| Formula | Symmetry | System | Method | Remark | Result |
|---|---|---|---|---|---|
| titanium nickel phosphide TiNiP | P-62m | - | r2SCAN | - | calculated energy gap 0.0 eV |
| thulium ytterbium sulfide Tm<sub>2</sub>YbS<sub>4</sub> | Pnma | U: 5, valence: 2, element: Yb | r2SCAN+U, with Yb²⁺ and U = 5 eV | with that U on Yb alone | uppermost filled 4f level position calculated with r2SCAN + Hubbard U 0.9 eV |